Computed values

When Hf4MoSi3 [I4/mcm] ((110) plane strained biaxially by +1.6%) is calculated with DFT-PBEsol, the density of states within about 0.4 eV of the Fermi energy is 0.561 states/eV per atom, the energy relative to the unstrained structure is 9.486 meV per atom and the average in-plane stress (σ_xx + σ_yy)/2 (tensile > 0) is 5.404 GPa.
When MgCd2TeO6 [P21/c] is calculated with DFT-r2SCAN, the computed VBM–CBM gap is 2.3 eV.
We ran r2SCAN+rVV10 on AgHg2PaI6 [P-3m1] and found that its occupied Pa 5f band centre relative to the VBM is -1.25 eV, its number of 5p electrons per iodine atom in filled states is 5.1 and its occupied I 5p band centre relative to the VBM is -1.91 eV.
We ran DFT-r2SCAN on LaIn(AsO4)2 [I-4] and found that its zz component of the La electric-field-gradient tensor in its principal axis system is -2.80 ×10²¹ V/m², its asymmetry parameter η of the La EFG tensor is 0.00, its magnitude of the La quadrupole coupling constant is 14.0 MHz, its highest NQR transition frequency for La is 2.99 MHz, its zz component of the In electric-field-gradient tensor in its principal axis system is 3.63 ×10²¹ V/m² and its asymmetry parameter η of the In EFG tensor is 0.00.
We ran DFT-HSE06 on CrSBr (chromium thiobromide) [Pmmn] and found that its optical permittivity ε_opt is 6.40, its index of refraction (n) is 2.53, its n_max − n_min is 0.697, its below-bandgap Fresnel reflectance is 0.188 and its optical polarizability is 10.2 Å³ per formula unit.
We ran r2SCAN+U on Sr4CoHfO8 [Cmmm] and found that its rate of change of the band gap with pressure is 2.8 meV/GPa, its computed dE_g/d ln V is -0.37 eV, its computed direct band gap deformation potential ∂E_g,dir/∂ln V is -0.37 eV, its logarithmic volume derivative of the magnetic moment is 1.36 and its bulk modulus B is 135 GPa.
We ran DFT-r2SCAN on the (110) surface of RhPt3 [P4/mmm] (5.8 Å film) and found that its nearest-neighbor distance averaged over all atoms is 2.694 angstrom, its film thickness (nucleus to nucleus) is 3.817 angstrom and its minimum distance between any two atoms is 2.668 angstrom.
When Pd4Ag4Au5 [I4/m] is calculated with DFT-r2SCAN, the imaginary part of the dielectric constant due to interband transitions at 3 eV is 9.1 and the imaginary part of the dielectric constant due to interband transitions at 5 eV is 4.7.
We ran DFT-HSE06 on ZnAl2Br8 [C2/m] and found that its computed minimum direct band gap is 4.60 eV and its computed band gap with SOC is 4.55 eV.
When amorphous tin indium gallium zinc oxide (Sn0.77In0.11Ga0.06Zn0.06O1.855) is calculated with r2SCAN+rVV10 (remark: a learned potential made the glass), the dens. is 6.504 g/cm3, the elastic modulus (E) is 121.191 GPa, the average cation CN is 5.743, the bond length (mean) is 2.068 angstrom and the energy of formation is -1.749 eV/atom.
When SnP2S6 [R3] (at 600 K) is calculated with r2SCAN+rVV10, the frequency ω at which the normalized cumulative κ_L reaches 50% is 40 cm⁻¹ and the frequency ω at which the normalized cumulative κ_L reaches 90% is 81 cm⁻¹.
We ran r2SCAN and r2SCAN+rVV10 on BaGa4Se7 (BGSe) [Pc] and found that its maximum Pockels coefficient r_max is 4.78 pm/V, its maximum electro-optic figure of merit n³r is 75.6 pm/V and its highest n³r normalized by the relative permittivity in the field direction is 5.37 pm/V.
When MnCr3(PO4)6 [P1] is calculated with r2SCAN+U, the shortest P–O distance is 1.52 angstrom, the shortest Cr–O distance is 1.78 angstrom and the shortest Mn–O distance is 1.87 angstrom.
When Lu2TiO5 [Pnma] is calculated with DFT-r2SCAN, the hole mass along the a-axis is 0.94 m0, the m*_h,b is 3.8 m0 and the m_h* along c is 7.4 m0.
When ZrNiCuZn [F-43m] is calculated with DFT-r2SCAN, the stiffness coefficient c11 is 188 GPa, the stiffness coefficient c12 is 127 GPa and the stiffness coefficient c44 is 33.2 GPa.
When SrCaMgPSb [Cmc21] is calculated with PET-MAD-S 1.6 (machine-learned potential), the cell volume per atom is 28 Å3/atom.